Simulation summary

Crystal & Space group & System & Method & Result \\
\hline
CuInSiS4 & I-4 & N on S's site, in the growth that favours it most & r2SCAN with HSE06 band edges & formation energy with the Fermi level at midgap 2.36 eV \\
TlMoBr5 & P-1 & - & r2SCAN+U+rVV10 & atomic volume 30 Å³ per atom \\